Simulation summary

PtSi<sub>64</sub> (R-3m, No. 166), interstitial C by r²SCAN (remark: with the framework broken) => single-atom carbon binding energy in the host -2.16 eV